We ran anisotropic Eliashberg theory in r2SCAN on SrPtAl3 in I4mm and found that its superconducting transition temperature from anisotropic Eliashberg theory with the r2SCAN functional is 0.1 K.

When B6Mo2Sc in R-3m is calculated with anisotropic Eliashberg theory in r2SCAN, the superconducting transition temperature from anisotropic Eliashberg theory with the r2SCAN functional is 0.0 K.

When FKNb4O5 in P4/mmm is calculated with anisotropic Eliashberg theory in r2SCAN, the superconducting transition temperature from anisotropic Eliashberg theory with the r2SCAN functional is 0.0 K.

When Ba4Pt3Si in Amm2 is calculated with anisotropic Eliashberg theory in r2SCAN, the superconducting transition temperature from anisotropic Eliashberg theory with the r2SCAN functional is 0.9 K.

We ran anisotropic Eliashberg theory in r2SCAN on PoTh in Pm-3m and found that its superconducting transition temperature from anisotropic Eliashberg theory with the r2SCAN functional is 0.0 K.

When Li3Sn in Fm-3m is calculated with anisotropic Eliashberg theory in r2SCAN, the superconducting transition temperature from anisotropic Eliashberg theory with the r2SCAN functional is 0.5 K.

When GeLi6Tl in P4/mmm is calculated with anisotropic Eliashberg theory in r2SCAN, the superconducting transition temperature from anisotropic Eliashberg theory with the r2SCAN functional is 2.6 K.

We ran anisotropic Eliashberg theory in r2SCAN on BaLa7Bi8 in Fm-3m and found that its superconducting transition temperature from anisotropic Eliashberg theory with the r2SCAN functional is 0.0 K.